Calculations on PaUTi₂O₈ in P1, no. 1 with r2SCAN+U yield an E above hull of 29 meV/atom and a density of 7.92 g/cm³.
With HSE06, we obtain for the point defect V_Sc in C-type scandium sesquioxide (remark: the host may rearrange around v_Sc(+1); another spin is within 0.1 eV) a M_tot (q = +1) of 0 μ_B.
With r2SCAN+rVV10, we obtain for Gd₂GeCl₂ in P-3m1, no. 164 a max. atomic-sphere spin moment ms of 7.03 μ_B.
With HSE06 + spin-orbit coupling, we obtain for the GaSb₀.₈₇₅As₀.₁₂₅/GaSb₀.₆₂₅As₀.₃₇₅ heterojunction, pseudomorphic on InP(001) a conduction band offset Ec(second layer) − Ec(first layer) of -0.243 eV, a valence band offset Ev(first layer) − Ev(second layer) of 0.231 eV, a theoretical Eg(first layer) of 0.659 eV and a theoretical Eg(second layer) of 0.648 eV.